gamma′-trinickel aluminide, +3.6% biaxial strain parallel to (110), zero out-of-plane strain by SOGGA → lowest optical phonon at the zone centre (negative if imaginary) 188.5 cm⁻¹
HfY2CaO6 (R3) by r²SCAN → energy above hull 49 meV/atom, cohesive energy 7.09 eV/atom, density 5.86 g/cm³, formation energy with spin-orbit coupling -3.712 eV/atom
MnZrMg2N4 (P2/m) by HSE06 → magnetic moment 0.38 μB/atom
Mo2FeCsO8 (P-3) by r2SCAN+U → nearest neighbours (Mo–O) 1.72 Å, nearest neighbours (Fe–O) 2.00 Å, nearest neighbours (Cs–O) 3.29 Å
Be2MgTe3 (Cc) by HSE06 → shortest distance between two atoms 2.432 Å
WZrN2 (P-6m2) by r²SCAN → density of states within about 0.2 eV of the Fermi level 0.379 states/eV per atom, mean Fermi velocity 5.942 10⁵ m/s
WMoGa2O8F2 (P-4m2) by PET-OMat-S+D3(BJ) (machine-learned potential) → lowest optical phonon at the zone centre (negative if imaginary) 46.65 cm⁻¹
MgCu2GeSe4 (I-42m), absolute temperature 300 K by r²SCAN → median free path (heat carriers) 120 nm, median speed (heat carriers) 2.2 km/s, median lifetime (heat carriers) 52 ps
In2CuSc (Cmcm) by r2SCAN+rVV10 → density 7.22 g/cm³, energy above competing phases 60 meV/atom, cohesive energy 3.75 eV/atom, states at Fermi level 0.44 per eV per atom
W3TiP4 (Pm) by r²SCAN → elastic constant (C11) 287 GPa, elastic constant (C12) 91.2 GPa, elastic constant (C13) 180 GPa, elastic constant (C22) 262 GPa, elastic constant (C23) 143 GPa, elastic constant (C33) 394 GPa
Al3Zr5C (P6_3/mcm) by r²SCAN → magnetic moment 0.00 μB/atom
Sc4C2P (Cmcm) by r²SCAN → states at the Fermi level per eV per atom of its element (Sc 3d) 0.24, states at the Fermi level per eV per atom of its element (C 2p) 0.028, states at the Fermi level per eV per atom of its element (P 3p) 0.034